Simulation summary

According to r2SCAN meta-GGA, ErCuW2O8 in P2/c has a V$_{zz}$ at the Cu nucleus of 2.21 ×10²¹ V/m², an EFG asymmetry (Cu) of 0.74, a modulus of the copper nuclear quadrupole coupling e²Qq/h of 11.8 MHz, a highest-frequency Cu NQR line of 6.40 MHz, a V$_{zz}$ at the W nucleus of 21.5 ×10²¹ V/m² and an EFG asymmetry (W) of 0.89.
According to r2SCAN meta-GGA, C2 Cr1 La2 in C2/m has a partial DOS of La 5d states at E$_{F}$ per eV and La atom of 0.42, a partial DOS of La 4f states at E$_{F}$ per eV and La atom of 0.042, a partial DOS of Cr 3d states at E$_{F}$ per eV and Cr atom of 0.55 and a partial DOS of C 2p states at E$_{F}$ per eV and C atom of 0.086.